First-principles data

When ErCrTeO6 (P-31c, No. 163) (300 K) is calculated with r2SCAN+U, the κL ∥ a (within one 100 nm grain) is 7.9 W/m·K, the lattice contribution to the thermal conductivity along b within one grain of size 100 nm is 7.9 W/m·K and the c-axis κph within one 100 nm crystallite is 6.5 W/m·K.

We ran r2SCAN on AgAl3As2Se2 (P-4m2) (at 300 K) and found that its κL ∥ a (within one 100 nm grain) is 2.8 W/m·K, its lattice contribution to the thermal conductivity along b within one grain of size 100 nm is 2.8 W/m·K and its c-axis κph within one 100 nm crystallite is 0.53 W/m·K.

We ran r2SCAN on GeIrSe (P21, No. 4) (600 K) and found that its κL ∥ a (within one 100 nm grain) is 5.0 W/m·K, its lattice contribution to the thermal conductivity along b within one grain of size 100 nm is 5.5 W/m·K and its c-axis κph within one 100 nm crystallite is 5.3 W/m·K.

When Sr4SeS3 (C2/m, No. 12) (600 K) is calculated with r2SCAN+rVV10, the κL ∥ a (within one 100 nm grain) is 2.5 W/m·K, the lattice contribution to the thermal conductivity along b within one grain of size 100 nm is 2.8 W/m·K and the c-axis κph within one 100 nm crystallite is 2.5 W/m·K.

We ran r2SCAN on SrSi7N10 (Pc, No. 7) (300 K) and found that its κL ∥ a (within one 100 nm grain) is 3.2 W/m·K, its lattice contribution to the thermal conductivity along b within one grain of size 100 nm is 3.2 W/m·K and its c-axis κph within one 100 nm crystallite is 4.2 W/m·K.

We ran r2SCAN on FePSe (P21/c, No. 14) (600 K) and found that its κL ∥ a (within one 100 nm grain) is 9.2 W/m·K, its lattice contribution to the thermal conductivity along b within one grain of size 100 nm is 11 W/m·K and its c-axis κph within one 100 nm crystallite is 11 W/m·K.

When SrCaYBiO6 (P-1) (at 300 K) is calculated with r2SCAN, the κL ∥ a (within one 100 nm grain) is 1.8 W/m·K, the lattice contribution to the thermal conductivity along b within one grain of size 100 nm is 1.7 W/m·K and the c-axis κph within one 100 nm crystallite is 1.9 W/m·K.

When lithium calcium orthosilicate (Li2CaSiO4) (I-42m, No. 121) (600 K) is calculated with r2SCAN, the κL ∥ a (within one 100 nm grain) is 3.9 W/m·K, the lattice contribution to the thermal conductivity along b within one grain of size 100 nm is 3.9 W/m·K and the c-axis κph within one 100 nm crystallite is 2.6 W/m·K.

When MgTeO4 (P2/c, No. 13) (600 K) is calculated with r2SCAN, the κL ∥ a (within one 100 nm grain) is 4.0 W/m·K, the lattice contribution to the thermal conductivity along b within one grain of size 100 nm is 3.8 W/m·K and the c-axis κph within one 100 nm crystallite is 5.5 W/m·K.

We ran r2SCAN on calcium gallium nitride (Ca3GaN3) (P63/m, No. 176) (600 K) and found that its κL ∥ a (within one 100 nm grain) is 2.6 W/m·K, its lattice contribution to the thermal conductivity along b within one grain of size 100 nm is 2.6 W/m·K and its c-axis κph within one 100 nm crystallite is 2.9 W/m·K.

When magnesium indium tin oxide (MgIn2SnO6) (R3, No. 146) (600 K) is calculated with r2SCAN, the κL ∥ a (within one 100 nm grain) is 3.3 W/m·K, the lattice contribution to the thermal conductivity along b within one grain of size 100 nm is 3.3 W/m·K and the c-axis κph within one 100 nm crystallite is 3.2 W/m·K.

When lead tantalum oxide (PbTa4O11) (R32, No. 155) (300 K) is calculated with r2SCAN, the κL ∥ a (within one 100 nm grain) is 1.4 W/m·K, the lattice contribution to the thermal conductivity along b within one grain of size 100 nm is 1.4 W/m·K and the c-axis κph within one 100 nm crystallite is 2.1 W/m·K.